Ta3Nb2Mo2 (space group No. 166)
functional: r2SCAN
CIELAB lightness L*: 80
CIELAB a* (+ red, − green): 1
CIE b*: 1
chroma C*: 1

CaNi3Si2 (space group No. 12)
functional: r2SCAN
CIELAB lightness L*: 80
CIELAB a* (+ red, − green): 1
CIE b*: 8
chroma C*: 8

Mg3Ag7In2 (space group I4/mmm)
functional: r2SCAN
CIELAB lightness L*: 82
CIELAB a* (+ red, − green): -2
CIE b*: -8
chroma C*: 9

MgZrZnAl (space group No. 47)
functional: r2SCAN
CIELAB lightness L*: 76
CIELAB a* (+ red, − green): -3
CIE b*: 5
chroma C*: 6